{"compound": "C₅H₁₄AsF₃O₂P₂", "space_group": "P1̄", "method": "r²SCAN+rVV10", "shear modulus μ [GPa]": 7.2, "Young's modulus of elasticity [GPa]": 18.8, "Poisson coefficient": 0.30, "volumetric mass density [g/cc]": 1.96, "bulk modulus of elasticity [GPa]": 15.2, "universal anisotropy": 0.85}
{"compound": "BaAgAu₂Ga", "space_group": "I4̄m2", "method": "r²SCAN", "reflection dip wavelength λ_dip [nm]": 460, "reflectance at the local minimum of the reflection spectrum [%]": 52}
{"compound": "Na₂SnBrCl₃", "space_group": "Imm2", "method": "r²SCAN+rVV10", "volumetric mass density [g/cc]": 3.08, "energy relative to competing phases [meV atom⁻¹]": 55, "cohesive energy [eV per atom]": 3.21}
{"compound": "Rb3Bi2ScSe6", "space_group": "C2/m", "method": "r²SCAN+rVV10", "nearest-neighbour bond length d(Sc–Se) [angstrom]": 2.76, "nearest-neighbour bond length d(Bi–Se) [angstrom]": 2.94, "nearest-neighbour bond length d(Rb–Se) [angstrom]": 3.36}
{"compound": "NiSe₂O₅", "space_group": "C2/c", "method": "r²SCAN+U", "atomic volume [A^3/atom]": 13.1}
{"compound": "K₂ThMo₃O₁₂", "space_group": "C2/c", "method": "r²SCAN", "modulus of the thorium nuclear quadrupole coupling e²Qq/h [MHz]": 1305, "highest ν_NQR(Th) [MHz]": 347}
{"compound": "Cs₂SnIBr₃", "space_group": "I4mm", "method": "r²SCAN+rVV10", "formation energy per atom [eV per atom]": -1.48}
{"compound": "ZnVO(SeO₃)₂", "space_group": "P2₁/c", "method": "r²SCAN+U and HSE06", "high-frequency dielectric constant": 3.37, "ionic part of the relative permittivity": 4.20, "refractive index": 1.84, "double refraction": 0.163, "normal-incidence reflectance below the band gap": 0.087, "optical polarizability [Å³ per formula unit]": 16.4}
{"compound": "Sn₂CdGeSeSTe₂", "space_group": "Pm", "system": "1/1 superlattice", "method": "HSE", "calculated bandgap energy [eV]": 0.00}
{"compound": "MgCo3Al2", "space_group": "P4/mmm", "method": "r²SCAN", "d ln M/d ln V": 13.2, "bulk modulus of elasticity [GPa]": 117}
{"compound": "Hf₀.₆₂Ti₀.₃₈O₂ glass", "method": "r²SCAN+rVV10", "remark": "a learned potential made the glass", "average Z*(Hf) [e]": 5.17, "average Z*(O) [e]": -2.53, "average Z*(Ti) [e]": 4.87}
{"compound": "SiTe₂O₈", "space_group": "P2₁", "method": "r²SCAN+rVV10", "formation energy per atom [eV per atom]": -1.45}
{"compound": "CaAu₅Zn", "space_group": "I4̄m2", "method": "r²SCAN", "lightness (L*)": 87, "CIELAB red-green coordinate a*": -2, "b* (CIELAB color)": 12, "C* value in CIELAB color space": 12}
{"compound": "Rb₂SnO₂", "space_group": "P2₁2₁2₁", "system": "n-type carriers", "method": "HSE06 with spin–orbit coupling", "Seebeck coefficient at 300 K and a carrier concentration of 1e+18 cm⁻³ [μV K⁻¹]": -574, "Seebeck coefficient at 300 K and a carrier concentration of 1e+19 cm⁻³ [μV K⁻¹]": -378, "Seebeck coefficient at 300 K and a carrier concentration of 1e+20 cm⁻³ [μV K⁻¹]": -201, "Seebeck coefficient at 300 K and a carrier concentration of 1e+21 cm⁻³ [μV K⁻¹]": -76}
{"compound": "SrCr₃Ti₄O₁₂", "space_group": "Im3̄", "method": "r²SCAN+U", "magnetic moment per atom [μB/atom]": 0.00}
{"compound": "CrMoO₆", "space_group": "P4/mmm", "system": "5 GPa", "method": "r²SCAN", "electronic density of states near the Fermi level (within about 0.2 eV) [states/eV per atom]": 0.436}
{"compound": "Li₂FeScO₄", "space_group": "Imma", "method": "r²SCAN+U", "iron electric field gradient (Vzz) [×10²¹ V/m²]": -1.24, "EFG asymmetry (Fe)": 0.41, "scandium electric field gradient (Vzz) [×10²¹ V/m²]": -1.63, "EFG asymmetry (Sc)": 0.31, "modulus of the scandium nuclear quadrupole coupling e²Qq/h [MHz]": 8.67, "highest ν_NQR(Sc) [MHz]": 1.84}
{"compound": "Ba₂CuZnCr₂F₁₄", "space_group": "C2/c", "method": "r²SCAN+U", "nearest-neighbour bond length d(Cr–F) [angstrom]": 1.89, "nearest-neighbour bond length d(Cu–F) [angstrom]": 1.91, "nearest-neighbour bond length d(Zn–F) [angstrom]": 2.08, "nearest-neighbour bond length d(Ba–F) [angstrom]": 2.63}
{"compound": "BaCaMgSbP", "space_group": "Cmc2₁", "system": "n-type carriers", "method": "HSE06 with spin–orbit coupling", "max. power factor/τ (T = 300 K) [×10¹⁰ W/(m K² s)]": 3.9, "max. power factor/τ (T = 600 K) [×10¹⁰ W/(m K² s)]": 10, "max. power factor/τ (T = 900 K) [×10¹⁰ W/(m K² s)]": 17}
{"compound": "BaAg₂Pa₂S₇", "space_group": "I4/mmm", "method": "r²SCAN+rVV10", "average Bader volume of Ag [Å^3]": 17.5, "average Bader volume of Ba [Å^3]": 28.3, "average Bader volume of Pa [Å^3]": 18.4, "average Bader volume of S [Å^3]": 26.7}
{"compound": "Pd₁₂PtIn₃", "space_group": "P4/mmm", "method": "r²SCAN", "n(Pd 4d) per atom summed over filled states": 9.3, "occupied Pd 4d band center relative to the Fermi level [eV]": -2.51, "n(Pt 5d) per atom summed over filled states": 9.0, "occupied Pt 5d band center relative to the Fermi level [eV]": -2.69, "n(In 5s) per atom summed over filled states": 1.1, "occupied In 5s band center relative to the Fermi level [eV]": -6.11}
{"compound": "TaMoS₂Se₂", "space_group": "P3m1", "system": "I on the Se site (I(Se)) (site 1 of 4), 1/12 substitution", "method": "PBEsol+DMFT", "largest local d moment surviving at long times in the paramagnet [μ_B]": 0.219, "largest instantaneous d-electron local moment [μ_B]": 1.779}
{"compound": "YScO3", "space_group": "Ibca", "system": "interstitial Sc", "method": "r²SCAN with HSE06 band edges", "emission bandwidth at 300 K for hole capture by a center of charge +2 [eV]": 0.58}
{"compound": "AgScSe₂", "space_group": "P3̄m1", "method": "r²SCAN with spin–orbit coupling", "remark": "The undoped crystal's own electrons and holes change the coefficient by 10 μV/K or more up to 10¹⁸ per cm³ at 900 K, and the second set's often at heavier doping and lower temperature too. Those values hang on the gap, and on giving electrons and holes the same relaxation time. r2SCAN usually makes a gap too narrow. HSE06 gives these bands a gap of 1.38 eV", "Seebeck coefficient at zero doping and T = 600 K [μV K⁻¹]": 189, "Seebeck coefficient at zero doping and T = 900 K [μV K⁻¹]": 147}